Calculated properties

tetragonal PtZrGe [P4/nmm]; PBEsol; cell volume (6 atoms) 123.3 Å³
orthorhombic CoAlB3O8H [Cmce]; r2SCAN; unit cell volume 788.5 Å³; number of formula units Z 8
tetragonal TiCs4Se4 [P42/nmc]; PBE; cell volume V (18 atoms) 774.2 Å³
orthorhombic Ru4CsP2 [Cmmm]; PBE; volume of the unit cell (Z = 2) 280.6 Å³
hexagonal Bi3Zr2Lu3 [P63/mcm]; r2SCAN+rVV10; unit cell volume 401.6 Å³; number of atoms in the cell 16
Y4CBiSb [Cmcm]; r2SCAN+rVV10; volume of the unit cell (Z = 4) 724.1 Å³
filled skutterudite CeFe4P12 [Im-3]; r2SCAN; volume of the conventional unit cell 467.5 Å³; number of atoms in the cell 34
triclinic AgPb2P2O8 [P-1]; r2SCAN; cell volume 201.4 Å³; number of atoms in the cell 13
tetragonal La2SbSe [P4/mmm]; PBEsol; volume of the unit cell 122.4 Å³; number of atoms in the cell 4; volume per atom 30.60 Å³
cubic MoTiBa2O6 [Fm-3m]; LDA; volume of the unit cell (Z = 4) 495.3 Å³
monoclinic CdTlICl2 [C2/c]; r2SCAN+rVV10; conventional cell volume (Z = 4) 594.6 Å³
orthorhombic ordered W0.5Mo0.5Si2 [Imma]; PBEsol; unit cell volume (24 atoms) 319.6 Å³; volume per atom 13.32 Å³
orthorhombic ZnCu2GeS4; r2SCAN+rVV10; cell volume V (16 atoms) 292.8 Å³
tetragonal Lu3O4I [P4/mmm]; r2SCAN; cell volume (Z = 1) 136.2 Å³; volume per atom 17.02 Å³
GeSiC [P3m1]; r2SCAN-L; conventional cell volume 84.99 Å³; number of formula units Z 2
tetragonal Mo3C2 [P4/mbm]; PET-MAD-S 1.6 (machine-learned potential); cell volume V 109.1 Å³; number of formula units Z 2
hexagonal IrB [P-6m2]; r2SCAN; volume of the unit cell 21.52 Å³; number of atoms in the cell 2
monoclinic BeAt2 [C2/c]; r2SCAN+D3(BJ); cell volume V (12 atoms) 447.3 Å³
Rb4AuBr3 [Cmmm]; PBEsol; unit-cell volume 644.2 Å³; number of formula units Z 2
monoclinic TiZrPb2O6 [Pm]; r2SCAN; unit cell volume (10 atoms) 162.3 Å³
B20 RuGe; PBE; unit cell volume 117.2 Å³; number of atoms in the cell 8
tetragonal HfMgN2 [I41/amd]; WC; unit-cell volume (Z = 4) 178.4 Å³
orthorhombic PdK2Se10 [Pbam]; PBE; conventional cell volume (Z = 4) 1659 Å³; volume per atom 31.91 Å³
monoclinic Ag2Se2S [C2/m]; SG4; unit cell volume 447.9 Å³; number of atoms in the cell 20